Computed values

Formula; Space group; Method; Result
Ni₃Mg₅; C2/c, monoclinic; r2SCAN; "average QTAIM atomic volume of Mg 6.7 Å3; average QTAIM atomic volume of Ni 31.6 Å3"
BiCa₄AsI₂; P2/m, monoclinic; r²SCAN+rVV10; "average QTAIM atomic volume of Ca 15.5 Å3; average QTAIM atomic volume of Bi 52.8 Å3; average QTAIM atomic volume of As 45.1 Å3; average QTAIM atomic volume of I 51.2 Å3"
CuGa3P2Se2; P-4m2; r2SCAN; "average QTAIM atomic volume of Cu 15.0 Å3; average QTAIM atomic volume of Ga 14.8 Å3; average QTAIM atomic volume of P 26.0 Å3; average QTAIM atomic volume of Se 28.3 Å3"
La₂GeTe; R3̄m, rhombohedral; r²SCAN+rVV10; "average QTAIM atomic volume of La 24.4 Å3; average QTAIM atomic volume of Ge 37.9 Å3; average QTAIM atomic volume of Te 43.6 Å3"
Fe₂BaAsN₂; P2₁/m, monoclinic; r2SCAN; "average QTAIM atomic volume of Ba 26.3 Å3; average QTAIM atomic volume of Fe 10.7 Å3; average QTAIM atomic volume of As 28.1 Å3; average QTAIM atomic volume of N 16.5 Å3"
ScMnP; P-62m; r2SCAN; "average QTAIM atomic volume of Sc 10.7 Å3; average QTAIM atomic volume of Mn 13.7 Å3; average QTAIM atomic volume of P 21.7 Å3"
AlCuLuLi; F4̄3m, cubic; r2SCAN; "average QTAIM atomic volume of Li 3.3 Å3; average QTAIM atomic volume of Lu 16.1 Å3; average QTAIM atomic volume of Cu 23.6 Å3; average QTAIM atomic volume of Al 21.3 Å3"
Sn₉K₄; P2₁/c, monoclinic; r2SCAN; "average QTAIM atomic volume of K 25.8 Å3; average QTAIM atomic volume of Sn 44.1 Å3"
Sn₃BaSb₂; C2/m, monoclinic; r²SCAN+rVV10; "average QTAIM atomic volume of Ba 29.3 Å3; average QTAIM atomic volume of Sn 28.8 Å3; average QTAIM atomic volume of Sb 38.0 Å3"
RaFr₂P₂O₆; R3̄m, rhombohedral; r2SCAN; "average QTAIM atomic volume of Fr 38.4 Å3; average QTAIM atomic volume of Ra 28.5 Å3; average QTAIM atomic volume of P 5.5 Å3; average QTAIM atomic volume of O 17.9 Å3"
Ga₂ZrSc; Amm2, orthorhombic; r2SCAN; "average QTAIM atomic volume of Sc 12.2 Å3; average QTAIM atomic volume of Zr 17.2 Å3; average QTAIM atomic volume of Ga 24.3 Å3"
Cs6PbI8; R-3; r²SCAN+rVV10; "average QTAIM atomic volume of Cs 40.0 Å3; average QTAIM atomic volume of Pb 27.1 Å3; average QTAIM atomic volume of I 56.5 Å3"